Simulation summary

DFT-PBEsol run on Al5P2AsSb2 (R3m) finished: unit cell volume (hexagonal axes) = 726.0 Å³, number of formula units Z = 3
DFT-r2SCAN run on InAl2AsBi2 (P3m1) finished: unit cell volume (Z = 1) = 185.2 Å³